PBEsol + spin-orbit coupling run on WN (space group Cm) finished: phonon cutoff energy = 89 meV